Calculated properties

Compound; Space group; Case; Method; Result
Co3Mo3Pt2; Pmm2; -; MACE-MPA-0 (machine-learned potential); "Hill shear modulus 88.62 GPa; aggregate Young's modulus Y (VRH) 238.0 GPa; VRH Poisson's ratio 0.343; longitudinal wave speed cL in a polycrystal 5.361 km/s; transverse wave speed cT in a polycrystalline solid 2.623 km/s; Debye characteristic temperature from elastic data 365.9 K"
CaLa2InC; P4/mmm; -; r2SCAN meta-GGA; "CIE 1976 lightness 74; a* -5; b* (CIELAB color) 1; C* value in CIELAB color space 5"
D022 NbAl3; -; -; DFT-LDA; mean atomic volume 15.3 Å^3/atom
RbLi2InBr5Cl; P1; -; HSE06 hybrid DFT; calculated electronic band gap 4.20 eV
MoSe2(0001) covered by NaInSe2(11-20), fit 2; -; -; r2SCAN+rVV10 with HSE06 band edges; "valence band offset (NaInSe2 relative to MoSe2) -0.389 eV; conduction band offset (NaInSe2 relative to MoSe2) -0.00891 eV"
NaClO2; C2/c; -; r2SCAN meta-GGA; "mean Bader atomic volume of sodium 8.5 Å³; mean Bader atomic volume of chlorine 18.7 Å³; mean Bader atomic volume of oxygen 15.8 Å³"
ordered Sn0.75Ge0.25; P-4m2; Ge 3d level, reference: germanium, in space group 227; r2SCAN meta-GGA; "electron binding energy with the Fermi level taken as zero 29.28 eV; core-level shift -0.08 eV; initial-state core-level shift 0.14 eV; screening contribution to the core-level shift -0.22 eV"
Ti6MoCu; I4/mmm; -; r2SCAN meta-GGA; ΔHf -0.03 eV per atom